First-principles data

According to r2SCAN+rVV10, La4C2Se in R-3m has a 5d-projected local density of states at the Fermi level per eV per lanthanum atom of 0.67, a 4f-projected local density of states at the Fermi level per eV per lanthanum atom of 0.055, a 2p-projected local density of states at the Fermi level per eV per carbon atom of 0.14 and a 4p-projected local density of states at the Fermi level per eV per selenium atom of 0.077.

At the r2SCAN+rVV10 level, AgCuHgSnSe4 in I-4 shows a formation enthalpy of -0.3 eV atom⁻¹.

At the r2SCAN+U level, CaTiO(PO4) in C2/c shows a modulus of the titanium nuclear quadrupole coupling e²Qq/h of 41.4 MHz, a highest ν_NQR(Ti) of 8.86 MHz, a P-site Vzz of -0.49 ×10²¹ V/m² and a quadrupole asymmetry parameter for phosphorus of 0.90.

At the GGA-PBEsol level, the V4NiB4 (010) surface in Immm (no spin) shows a specific surface energy of 3.3 J m-2.

According to r²SCAN, KCaP3O9 in P-6c2 (remark: signs depend on the cell's orientation) has a d22 coefficient for second-harmonic generation of 0.04 pm/V.

At the r²SCAN level, Au5Sb in Cmmm shows a Sb-site Vzz of 5.49 ×10²¹ V/m², a quadrupole asymmetry parameter for antimony of 0.02, a modulus of the antimony nuclear quadrupole coupling e²Qq/h of 72.1 MHz and a highest ν_NQR(Sb) of 21.6 MHz.

At the r2SCAN+rVV10 level, Cs5As2At in I4/mcm shows an As-site Vzz of 29.1 ×10²¹ V/m², a quadrupole asymmetry parameter for arsenic of 0.07, a modulus of the arsenic nuclear quadrupole coupling e²Qq/h of 219 MHz, a highest ν_NQR(As) of 110 MHz, an At-site Vzz of 4.67 ×10²¹ V/m² and a quadrupole asymmetry parameter for astatine of 0.00.

According to r²SCAN, non-crystalline ZrTiAl (atomic ratio Zr:Ti:Al = 50:31:19) (remark: a learned potential made the glass) has a mass per unit volume of 5.43 g/cm^3.

According to r²SCAN, Sr3P14 in P21/c has a theoretical density of 2.85 g/cm^3, a decomposition energy ΔEd (compound minus competing phases) of 3 meV per atom and a cohesive energy (E_coh) of 3.67 eV atom⁻¹.

According to r2SCAN+U, Lu24Cu23GeO72 in P-1 has a formation enthalpy of -2.3 eV atom⁻¹.

According to HSE06 + SOC, n-type conduction in ZrSnO4 in Cmmm has an absolute Seebeck coefficient S(T = 600 K) at doping level N = 1e+18 cm⁻³ of -466 μV K⁻¹, an absolute Seebeck coefficient S(T = 600 K) at doping level N = 1e+19 cm⁻³ of -271 μV K⁻¹ and an absolute Seebeck coefficient S(T = 600 K) at doping level N = 1e+20 cm⁻³ of -106 μV K⁻¹.

At the r2SCAN+D3(BJ) level, TaSnS2Se2 in P3m1 shows a calculated energy band gap of 0.0 eV.

At the r2SCAN+rVV10 with dielectric-dependent hybrid r2SCAN band edges level, the tetragonal CuInS2(101)/tetragonal CuAlSe2(101) heterojunction, coincidence cell 3 (remark: this method missed its lab check) shows a VBM of the film relative to the substrate of 0.46 eV and a CBM of the film relative to the substrate of -0.94 eV.

At the HSE06 level, Ba3Cr2S6 in R-3c shows a calculated minimum vertical gap between the valence and conduction bands of 2.16 eV, a theoretical density of 4.51 g/cm^3 and a decomposition energy ΔEd (compound minus competing phases) of 40 meV per atom.

At the r2SCAN + SOC level, n-type conduction in GaAl2Sb3 in Cc (remark: The undoped crystal's own electrons and holes change the coefficient by 10 μV/K or more up to 10¹⁸ per cm³ at 900 K, and the second set's often at heavier doping and lower temperature too. Those values hang on the gap, and on giving electrons and holes the same relaxation time. r2SCAN usually makes a gap too narrow. HSE06 gives these bands a gap of 1.35 eV) shows a peak τ-scaled power factor σS²/τ at 300 K of 28 ×10¹⁰ W/(m K² s), a peak τ-scaled power factor σS²/τ at 600 K of 66 ×10¹⁰ W/(m K² s) and a peak τ-scaled power factor σS²/τ at 900 K of 110 ×10¹⁰ W/(m K² s).

According to r2SCAN+rVV10, CsHg2Br5 in P21/m has a one-dimensional r.m.s. amplitude of vibration of cesium atoms at 0 K of 0.056 Å, a one-dimensional r.m.s. amplitude of vibration of mercury atoms at 0 K of 0.051 Å and a one-dimensional r.m.s. amplitude of vibration of bromine atoms at 0 K of 0.058 Å.

According to r2SCAN shifted to the HSE06 gap + SOC, Cs3Pb2I3Br4 in Immm has a zero-frequency electronic refractive index of 2.13, a high-frequency dielectric constant ε∞ of 4.55, an index of refraction at 589 nm of 2.43, a static electronic birefringence of 0.212, a birefringence at a wavelength of 589 nm of 0.478 and a direct optical absorption onset E_onset at 1 μm⁻¹ of 1.46 eV.

At the r2SCAN with HSE06 band edges level, Ni incorporated on the Mg sublattice (Ni_Mg) in Ag2MgGeS4 in I-4 (remark: further charges may be stable) shows a donor level (0/+) above Ev of 0.54 eV, a donor level (0/+) below Ec of 1.88 eV, an acceptor level (−/0) above Ev of 1.91 eV and an acceptor level (−/0) below Ec of 0.52 eV.

At the r2SCAN+rVV10 level, KN2SO2F5 in P21/m (remark: has imaginary modes) shows a minimum phonon frequency (negative if imaginary) of -30 cm-1, a phonon cutoff frequency of 1466 cm-1 and a highest LO phonon frequency at Γ of 1466 cm-1.

According to r2SCAN+rVV10, C5H6O2N2 in Ibam has a magnetization M of 0.0 μ_B/atom.

According to r2SCAN+rVV10, the Ta(110)/LaInO3(100) interface has a film–substrate separation of 1.26 Å.

At the r²SCAN level, La2Ni3 in Immm shows a (ρλ)_max (worst transport axis) of 34.1 ×10⁻¹⁶ Ω m².

According to GW (G0W0@r2SCAN), ZnNi4O5 in C2/m has a calculated energy band gap of 3.3 eV.

At the r2SCAN+U level, Mn2VO6 in P42/mnm shows a one-dimensional r.m.s. amplitude of vibration of manganese atoms at 298 K of 0.051 Å, a one-dimensional r.m.s. amplitude of vibration of vanadium atoms at 298 K of 0.057 Å and a one-dimensional r.m.s. amplitude of vibration of oxygen atoms at 298 K of 0.066 Å.